r2SCAN+SOC predicts that Ti$_{2}$ZnSi (P4/mmm) has a unit cell volume of 58.72 Å³, a number of formula units Z of 1 and a volume per atom of 14.68 Å³.
HSEsol predicts that CuGeAsSe (R3m) has a cell volume (hexagonal axes, 12 atoms) of 254.3 Å³ and a volume per atom of 21.19 Å³.